PBEsol+U gives rutile-type zirconia a unit cell volume (Z = 2) of 76.44 Å³.
GGA-PBEsol predicts that trigonal B3 Ga1 N4 (space group P3m1) has a unit cell volume (Z = 1) of 57.12 Å³.
GGA-PBE gives trigonal Co1 Ni2 Si6 (space group P3̄m1) a unit cell volume (9 atoms) of 118.0 Å³.
r²SCAN gives Ti2Pd2GeSi (space group R3m) a unit cell volume (hexagonal axes) of 609.9 Å³ and a number of formula units Z of 6.
HSE predicts that monoclinic Co1 Fe2 Pt3 (space group C2/m) has a unit cell volume (Z = 2) of 169.1 Å³ and a volume per atom of 14.09 Å³.
GGA-PBEsol gives cubic Ga2 Li1 Pt1 (space group Fm3̄m) a unit cell volume (Z = 4) of 225.3 Å³.
GGA-PBEsol gives tetragonal Mo1 Nb2 Ru1 (space group P4/mmm) a unit cell volume (4 atoms) of 63.45 Å³.
r²SCAN gives cubic Bi8 Hf1 Pd8 Y7 (space group F4̄3m) a unit cell volume of 2365 Å³ and a number of formula units Z of 4.
r²SCAN+rVV10 predicts that rhombohedral Pb2 S6 U1 Y1 (space group R3) has a unit cell volume (hexagonal axes, 30 atoms) of 797.1 Å³ and a volume per atom of 26.57 Å³.
PET-OMAD-S (machine-learned potential) gives tetragonal ordered Mg₂Sn₀.₅Ge₀.₅ (space group P4/mmm) a unit cell volume (6 atoms) of 140.8 Å³.
r²SCAN predicts that YPt5 (space group F-43m) has a unit cell volume of 416.9 Å³ and a number of atoms in the cell of 24.
GFN1-xTB (tight binding) gives luzonite-type In₀.₂₅Ga₀.₇₅P a unit cell volume of 185.1 Å³ and a number of atoms in the cell of 8.